Calculated properties

CsNa2NbSe4 (space group I-42m)
functional: r²SCAN
volume of the conventional unit cell (Z = 2): 533.6 Å³

CsRbPdH4 (space group P-4n2)
functional: PBEsol
volume of the conventional unit cell: 308.4 Å³
number of formula units Z: 2
volume per atom: 22.03 Å³

CaGa2C2 (space group P2/m)
functional: PBE
volume of the conventional unit cell: 74.94 Å³
number of formula units Z: 1

PtB2SiO6 (space group R-3)
functional: PBEsol
volume of the conventional unit cell (hexagonal axes, 30 atoms): 266.1 Å³

NaVSi2O6 (space group C2/c)
functional: PBEsol, at 300 K with vibrations, on the crystal relaxed again in that
volume of the conventional unit cell (40 atoms): 430.4 Å³

hafnium tribromide (space group P63/mcm)
functional: r2SCAN+rVV10
volume of the conventional unit cell: 238.8 Å³
number of atoms in the cell: 8
volume per atom: 29.85 Å³

InAl3PSb3 (space group R3m)
functional: r²SCAN
volume of the conventional unit cell (hexagonal axes, 24 atoms): 684.4 Å³
volume per atom: 28.52 Å³

PtAlGe (space group F-43m)
functional: PET-OMat-S (machine-learned potential)
volume of the conventional unit cell (Z = 4): 214.9 Å³

Li3Cr2SiF12 (space group Fddd)
functional: r2SCAN+U
volume of the conventional unit cell: 3269 Å³
number of atoms in the cell: 288

FePdNi4 (space group F-43m)
functional: mBEEF
volume of the conventional unit cell (24 atoms): 280.4 Å³
volume per atom: 11.68 Å³

Co4ZnPb (space group P-6m2)
functional: PET-OMat-S (machine-learned potential)
volume of the conventional unit cell (Z = 1): 81.56 Å³

AlTaO4 (space group P-4m2)
functional: PW91
volume of the conventional unit cell: 60.52 Å³
number of formula units Z: 1
volume per atom: 10.09 Å³